magnesium hafnium oxide (MgHf₂O₅) [Cmcm] | PBEsol | unit cell volume 418.1 Å³ | number of atoms in the cell 32
(NH₄)₂Pd(C₂O₄)₂·2H₂O [P2₁/c] | r2SCAN+rVV10 | volume of the unit cell 522.0 Å³ | number of formula units Z 2 | volume per atom 9.000 Å³
barium actinium antimonide (BaAcSb) [I4/mmm] | r2SCAN+rVV10 | unit cell volume 488.4 Å³ | number of atoms in the cell 12
CuPt-ordered AlGaAs₂ | PBE | unit cell volume (hexagonal axes) 284.0 Å³ | number of atoms in the cell 12
zinc-blende lithium fluoride | HSE06 | cell volume V (8 atoms) 80.05 Å³ | volume per atom 10.01 Å³
La₃Fe₅O₁₂ garnet | r2SCAN+U | cell volume V (Z = 8) 2083 Å³
lead zinc sulfide (PbZnS₂) [P3m1] | vdW-DF-cx | cell volume (Z = 1) 102.5 Å³
KNaC₂N₂ [C2/c] | PET-OMAD-S (machine-learned potential) | volume of the conventional unit cell 448.2 Å³ | number of formula units Z 4
GaAl2As3 [I-4m2] | MACE-MPA-0 (machine-learned potential) | unit cell volume (Z = 2) 281.9 Å³
cesium uranium titanium selenide (Cs₂UTiSe₆) [P3̄m1] | r2SCAN | conventional cell volume (Z = 1) 333.1 Å³ | volume per atom 33.31 Å³
A15 trivanadium silicide | r2SCAN | unit cell volume (Z = 2) 102.4 Å³
9R perovskite barium metasilicate | r2SCAN | unit cell volume (hexagonal axes) 532.8 Å³ | number of formula units Z 9